Formula	Symmetry	Method	Result
orthorhombic C4 Nb1 Ti1 W2	Pmm2	DFT (PBEsol)	volume of the unit cell 84.81 Å³; number of atoms in the cell 8
tetragonal Cd1 Se4 Sn3	P4/mmm	HSE06 hybrid DFT	conventional cell volume 210.0 Å³; number of formula units Z 1